Formula; Space group; Method; Resistivity from phonons at 300 K (in the basal plane) [μΩ cm]; Resistivity from phonons at 300 K (along c) [μΩ cm]; Electron-phonon coupling constant λ; Electrons' mean free path at 300 K [nm]
Ti2Al; P-62m; GGA-PBEsol; 47.88; 104.8; 0.339; 4.446